Calculated properties

formula, symmetry, method, remark, result
In2Ga3As2Bi3, "Imm2, #44", r²SCAN, -, volume of the conventional unit cell (20 atoms) 610.3 Å³
Pb4Sb5AsO18Br2, P3, HSE06+D3, -, cell volume (30 atoms) 484.2 Å³
B3 AlAs, -, GGA-PBEsol, -, volume of the conventional unit cell (Z = 4) 183.7 Å³
Ga3InPSb3, "Pmm2, #25", PET-OMat-S (machine-learned potential), -, conventional cell volume 232.5 Å³; number of atoms in the cell 8
Li2SiSe3, "Cc, #9", LC-ωPBE, -, conventional cell volume 534.3 Å³; number of atoms in the cell 24
Ca2SrBr6, P-62m, Hartree-Fock, -, unit cell volume 290.7 Å³; number of formula units Z 1; volume per atom 32.30 Å³
IrTeBr, P3m1, r2SCAN+rVV10, -, volume of the conventional unit cell 77.24 Å³; number of formula units Z 1; volume per atom 25.75 Å³
WZrMn2O8, "Cmmm, #65", HSE, not the ground state, volume of the conventional unit cell (Z = 2) 277.4 Å³; volume per atom 11.56 Å³
Rb2MgI4, I4/mmm, r²SCAN, -, unit-cell volume 616.8 Å³; number of atoms in the cell 14; volume per atom 44.06 Å³
AuSrAs, "P63/mmc, #194", r²SCAN, -, unit cell volume 148.7 Å³; number of atoms in the cell 6
Sn15GaPt16Mg32, "Fmm2, #42", r²SCAN, -, unit cell volume 4961 Å³; number of atoms in the cell 256
WBeN2, "Pnnm, #58", r2SCANh, -, unit cell volume (16 atoms) 141.4 Å³; volume per atom 8.840 Å³